C8H13BaCoNO10 (P-1) by r²SCAN+U+rVV10 → effective DOS Nv (T = 300 K) 1.5e+20 cm^-3, spacing between the uppermost valence band and the next one of like spin 0.05 eV, splitting between the highest spin-up and highest spin-down valence states 0.46 eV
TlCuNpS3 (Cmcm) by r²SCAN → effective DOS Nv (T = 300 K) 2.2e+20 cm^-3, spacing between the uppermost valence band and the next one of like spin 0.00 eV, splitting between the highest spin-up and highest spin-down valence states 0.12 eV
Na3Ce2ScS6 (C2/m) by r²SCAN → effective DOS Nv (T = 300 K) 1.3e+21 cm^-3, spacing between the uppermost valence band and the next one of like spin 0.00 eV, splitting between the highest spin-up and highest spin-down valence states 2.05 eV
TlSn2VF8 (P-1) by r²SCAN+U → effective DOS Nv (T = 300 K) 2e+20 cm^-3, spacing between the uppermost valence band and the next one of like spin 0.09 eV, splitting between the highest spin-up and highest spin-down valence states 0.47 eV
CrVWO6 (P-31c) by r²SCAN+U → effective DOS Nv (T = 300 K) 3.6e+20 cm^-3, spacing between the uppermost valence band and the next one of like spin 0.00 eV, splitting between the highest spin-up and highest spin-down valence states 1.72 eV
Na4BiNp3S8 (R-3m) by r²SCAN → effective DOS Nv (T = 300 K) 2.3e+20 cm^-3, spacing between the uppermost valence band and the next one of like spin 0.00 eV, splitting between the highest spin-up and highest spin-down valence states 1.87 eV
KTlWF6 (P-31c) by r²SCAN+U → effective DOS Nv (T = 300 K) 2.2e+20 cm^-3, spacing between the uppermost valence band and the next one of like spin 0.03 eV, splitting between the highest spin-up and highest spin-down valence states 2.40 eV
Rb2SrPaS4 (P2/m) by r²SCAN+rVV10 → effective DOS Nv (T = 300 K) 5.7e+20 cm^-3, spacing between the uppermost valence band and the next one of like spin 2.15 eV, splitting between the highest spin-up and highest spin-down valence states 2.02 eV
CrVO4 (C2/m) by r²SCAN+U → effective DOS Nv (T = 300 K) 3.6e+19 cm^-3, spacing between the uppermost valence band and the next one of like spin 0.22 eV, splitting between the highest spin-up and highest spin-down valence states 1.51 eV
Na2YbWO4(PO4) (Ibca) by r²SCAN → effective DOS Nv (T = 300 K) 1.3e+21 cm^-3, spacing between the uppermost valence band and the next one of like spin 0.00 eV, splitting between the highest spin-up and highest spin-down valence states 0.35 eV
Rb2Pd4U6S17 (P4/mnc) by r²SCAN → effective DOS Nv (T = 300 K) 4.7e+19 cm^-3, spacing between the uppermost valence band and the next one of like spin 0.00 eV, splitting between the highest spin-up and highest spin-down valence states 0.87 eV
Ba3BiPu2O9 (P-3m1) by r²SCAN → effective DOS Nv (T = 300 K) 5.2e+20 cm^-3, spacing between the uppermost valence band and the next one of like spin 0.10 eV, splitting between the highest spin-up and highest spin-down valence states 0.47 eV
CaTiF5 (C2/c) by r²SCAN+U → effective DOS Nv (T = 300 K) 1.6e+21 cm^-3, spacing between the uppermost valence band and the next one of like spin 0.00 eV
BaCuTiSe3 (Cmcm) by r²SCAN → effective DOS Nv (T = 300 K) 2.2e+20 cm^-3, spacing between the uppermost valence band and the next one of like spin 0.00 eV, splitting between the highest spin-up and highest spin-down valence states 0.28 eV
Ag3Mn(IO3)6 (P-1) by r²SCAN → effective DOS Nv (T = 300 K) 5.2e+20 cm^-3, spacing between the uppermost valence band and the next one of like spin 0.06 eV, splitting between the highest spin-up and highest spin-down valence states 0.12 eV
K2InNpBr8 (P2/m) by r²SCAN+rVV10 → effective DOS Nv (T = 300 K) 6.6e+20 cm^-3, spacing between the uppermost valence band and the next one of like spin 0.17 eV, splitting between the highest spin-up and highest spin-down valence states 1.72 eV
AgCuHg2F8 (P-1) by r²SCAN → effective DOS Nv (T = 300 K) 4.6e+20 cm^-3, spacing between the uppermost valence band and the next one of like spin 0.05 eV, splitting between the highest spin-up and highest spin-down valence states 0.14 eV
CuC12N4H8Br2 (P-1) by r²SCAN+rVV10 → effective DOS Nv (T = 300 K) 8.6e+20 cm^-3, spacing between the uppermost valence band and the next one of like spin 0.58 eV, splitting between the highest spin-up and highest spin-down valence states 0.51 eV
Cr4WF12 (I4/mmm) by r²SCAN+U → effective DOS Nv (T = 300 K) 1.2e+20 cm^-3, spacing between the uppermost valence band and the next one of like spin 0.46 eV
CuNiFeF6 (P42nm) by r²SCAN+U → effective DOS Nv (T = 300 K) 1.1e+21 cm^-3, spacing between the uppermost valence band and the next one of like spin 0.00 eV, splitting between the highest spin-up and highest spin-down valence states 1.22 eV
Co3V(PO4)4 (Pm) by r²SCAN+U → effective DOS Nv (T = 300 K) 6.2e+20 cm^-3, spacing between the uppermost valence band and the next one of like spin 0.10 eV, splitting between the highest spin-up and highest spin-down valence states 0.44 eV
Cs2CrI2Cl2 (Cmce) by r²SCAN+U+rVV10 → effective DOS Nv (T = 300 K) 3.2e+20 cm^-3, spacing between the uppermost valence band and the next one of like spin 0.00 eV, splitting between the highest spin-up and highest spin-down valence states 0.92 eV
Rb2VO(P2O7) (P212121) by r²SCAN+U → effective DOS Nv (T = 300 K) 9.2e+20 cm^-3, spacing between the uppermost valence band and the next one of like spin 0.00 eV, splitting between the highest spin-up and highest spin-down valence states 1.43 eV
Mo2O2(PO4)(P2O7) (C2/c) by r²SCAN+U → effective DOS Nv (T = 300 K) 1.9e+20 cm^-3, spacing between the uppermost valence band and the next one of like spin 0.10 eV, splitting between the highest spin-up and highest spin-down valence states 1.50 eV